DFT results

r²SCAN+rVV10 gives C24H12N2S2 (space group P-1) a ΔE_hull of 280 meV per atom, an energy of cohesion of 5.58 eV/atom and a density of 1.49 g/cm^3.
r²SCAN+rVV10 predicts that CsErCdTe3 (space group Cmcm, no. 63) has a r2SCAN phonon thermal conductivity in the a direction at 300 K from Boltzmann transport theory of 1.64 W/m-K, a b-axis κl at T = 300 K obtained by solving the BTE with the r²SCAN functional of 0.46 W/m-K, a lattice thermal conductivity along [001] at 300 K obtained by solving the BTE with r2SCAN force constants of 1.19 W/m-K, a mean free path above which phonons carry half of the heat at 300 K (Boltzmann transport, r²SCAN) of 15.8 nm, a direction-averaged phonon thermal conductivity of the isotopically pure crystal at 300 K from the Boltzmann transport equation with r2SCAN of 1.11 W/m-K and a fractional four-phonon contribution to the inverse lifetime of heat-carrying phonons at 300 K from Boltzmann transport theory at the r2SCAN level of 12.0 %.
DFT-r2SCAN gives Nb7Ru6B8 (space group P6/m, no. 175) a Fermi-level density of states of 0.39 per eV per atom.
DFT-r2SCAN predicts that Pt2TiGa (space group Pmmn) has an absorptive part of the interband relative permittivity at 0.5 eV of 46, an absorptive part of the interband relative permittivity at 0.75 eV of 28, an absorptive part of the interband relative permittivity at 1 eV of 31, an absorptive part of the interband relative permittivity at 1.25 eV of 27, an absorptive part of the interband relative permittivity at 1.5 eV of 25 and an absorptive part of the interband relative permittivity at 2 eV of 22.